Q: What does vdW-DF3-opt2 give for BiICl2 (space group P2_1/m, monoclinic)?
A: The total spin moment is 0.00 μB/formula unit.

Q: What does r2SCAN give for AlTl2F5 (space group P4/mmm, tetragonal)?
A: The magnetic moment is 0.00 μB/formula unit.

Q: What does r²SCAN+rVV10 give for UBaO4 (space group P2_1/c, monoclinic)?
A: The net moment is 0.00 μB/formula unit.

Task: estimate the r2SCAN result for BaAlSnH (space group P3m1).
Answer: total magnetic moment per formula unit 0.00 μB

Task: estimate the r2SCAN result for SrTiSiO5 (space group C2/c).
Answer: magnetic moment 0.00 μB/formula unit

Q: What does r2SCAN give for Ca4Au5Ge3 (space group P-6m2)?
A: The total spin moment is 0.00 μB/formula unit.

Task: estimate the HSE06 result for monazite-type BiAsO4.
Answer: magnetic moment per formula unit 0.00 μB

Q: What does HSE06 give for SnAu2Er (space group I4/mmm, tetragonal) (remark: another spin order may be lower)?
A: The magnetic moment is 3.04 μB per formula unit.